## HfZrTaCu intermetallic (I4/mmm, #139)
PET-OMat-S (machine-learned potential) results
isotropic shear modulus μ (Hill approximation): 54.98 GPa
Young's modulus E in the Hill approximation: 144.3 GPa
highest zone-center phonon frequency of the computed cell: 194.2 cm^-1
polycrystalline Poisson's ratio ν (Hill average): 0.313
vL (polycrystal): 4.227 km s⁻¹
polycrystalline shear wave velocity: 2.207 km s⁻¹

## Rb2TeO2F4 (I4/m, #87)
SevenNet-l3i5 (machine-learned potential) results
isotropic shear modulus μ (Hill approximation): 5.97 GPa
Young's modulus E in the Hill approximation: 14.94 GPa
c11: 15.90 GPa
c12: 5.79 GPa
c13: 6.42 GPa
c33: 21.96 GPa

## SnGeO4 (P-421m), 2 + 2 superlattice
DFT (r2SCAN) results
isotropic shear modulus μ (Hill approximation): 119.3 GPa
Young's modulus E in the Hill approximation: 304.4 GPa
polycrystalline Poisson's ratio ν (Hill average): 0.275
vL (polycrystal): 7.634 km s⁻¹
polycrystalline shear wave velocity: 4.251 km s⁻¹
elastic Debye temperature θD: 639.6 K

## ordered Al0.2In0.8Sb0.6As0.4 (R3m, #160)
PET-OMat-S (machine-learned potential) results
isotropic shear modulus μ (Hill approximation): 20.56 GPa
Young's modulus E in the Hill approximation: 53.28 GPa
c11: 74.71 GPa
c12: 30.86 GPa
c13: 24.26 GPa
c33: 83.27 GPa

## Rb2InH5 (rubidium indium hydride) (P4/mmm, #123), in the unit cell of K2InH5
PET-OMAD-S (machine-learned potential) results
isotropic shear modulus μ (Hill approximation): 14.45 GPa
Young's modulus E in the Hill approximation: 35.84 GPa
c11: 40.59 GPa
c12: 4.51 GPa
c13: 15.20 GPa
c33: 67.65 GPa

## RhZn2Ga intermetallic (P6_3/mmc, #194)
PET-OMat-S (machine-learned potential) results
isotropic shear modulus μ (Hill approximation): 36.42 GPa
Young's modulus E in the Hill approximation: 98.44 GPa
c11: 177.6 GPa
c12: 110.7 GPa
c13: 71.66 GPa
c33: 147.2 GPa

## GaAl2AsBi2 (P3m1, #156)
PET-OMat-S (machine-learned potential) results
isotropic shear modulus μ (Hill approximation): 23.58 GPa
Young's modulus E in the Hill approximation: 59.67 GPa
c11: 75.02 GPa
c12: 30.00 GPa
c13: 20.36 GPa
c33: 89.73 GPa

## CO2 (P4_2/mnm, #136), at a pressure of 1.5 GPa
r2SCAN+D3(BJ) results
isotropic shear modulus μ (Hill approximation): 7.40 GPa
Young's modulus E in the Hill approximation: 19.63 GPa
c11: 21.08 GPa
c12: 17.59 GPa
c13: 16.24 GPa
experiment: CO2 (solid, Pa-3) at ambient pressure: Young's modulus 13.12 GPa (80 K)

## ordered LiVSe0.5Te1.5 (P3m1, #156), at a pressure of 4 GPa
DFT-PBEsol results
isotropic shear modulus μ (Hill approximation): 46.47 GPa
Young's modulus E in the Hill approximation: 115.8 GPa
c11: 145.3 GPa
c12: 44.43 GPa
c13: 48.70 GPa

## tetragonal zircon BiVO4
DFT-PBEsol results
isotropic shear modulus μ (Hill approximation): 37.12 GPa
Young's modulus E in the Hill approximation: 101.1 GPa
c11: 202.0 GPa
c12: 44.91 GPa
c13: 89.16 GPa

## Sc6Li2CdGa3 intermetallic (Immm, #71)
PET-OMAD-S (machine-learned potential) results
isotropic shear modulus μ (Hill approximation): 37.52 GPa
Young's modulus E in the Hill approximation: 94.41 GPa
highest zone-center phonon frequency of the computed cell: 359.9 cm^-1
Sc2CdGa–Sc2LiGa mixing energy (Fm-3m endmembers as reference): -5.857 meV/atom
polycrystalline Poisson's ratio ν (Hill average): 0.258
vL (polycrystal): 5.096 km s⁻¹

## Ni5PdC2 (nickel palladium carbide) (C2, #5)
PET-OMat-S (machine-learned potential) results
isotropic shear modulus μ (Hill approximation): 57.79 GPa
Young's modulus E in the Hill approximation: 157.1 GPa
highest zone-center phonon frequency of the computed cell: 663.9 cm^-1
Ni3C–Pd3C mixing energy (R-3c endmembers as reference): 24.82 meV/atom
polycrystalline Poisson's ratio ν (Hill average): 0.359
vL (polycrystal): 5.590 km s⁻¹

## ordered InP0.25As0.25Sb0.5 (Aem2, #39)
PET-OMAD-S (machine-learned potential) results
isotropic shear modulus μ (Hill approximation): 21.63 GPa
Young's modulus E in the Hill approximation: 56.49 GPa
highest zone-center phonon frequency of the computed cell: 294.5 cm^-1
relative energy vs. I-42m ordering: -10.17 meV/atom
polycrystalline Poisson's ratio ν (Hill average): 0.305
calculated Vickers hardness (empirical relation): 3.267 GPa

## Pt2Co3NiCu6 intermetallic (Cm, #8)
EAM (force field) results
isotropic shear modulus μ (Hill approximation): 56.76 GPa
Young's modulus E in the Hill approximation: 153.0 GPa
highest zone-center phonon frequency of the computed cell: 290.1 cm^-1
PtNi2Cu3–PtCo2Cu3 mixing energy (Amm2 endmembers as reference): 0.224 meV/atom
polycrystalline Poisson's ratio ν (Hill average): 0.348
vL (polycrystal): 4.510 km s⁻¹

## Y4SeS3Cl4 (Fmm2, #42)
rVV10 results
isotropic shear modulus μ (Hill approximation): 16.29 GPa
Young's modulus E in the Hill approximation: 41.70 GPa
highest zone-center phonon frequency of the computed cell: 318.0 cm^-1
YSCl–YSeCl mixing energy (Pmmn endmembers as reference): 3.769 meV/atom
polycrystalline Poisson's ratio ν (Hill average): 0.280

## NiMoF6 (nickel molybdenum fluoride) (R-3, #148)
DFT (r2SCAN) results
isotropic shear modulus μ (Hill approximation): 29.48 GPa
Young's modulus E in the Hill approximation: 69.22 GPa
c11: 62.27 GPa
c12: 0.15 GPa
c13: 32.83 GPa